Y₄B₃C₄ in P1̄, triclinic
functional: r2SCAN+rVV10
ΔE_f: -0.6 eV per atom